With DFT (r2SCAN), we obtain for Pb3SeS2 (I4/mmm, No. 139) a compression modulus of 54 GPa.
With DFT (r2SCAN), we obtain for Ba3Al10TiO20 (C2/m, No. 12) a compression modulus of 134 GPa.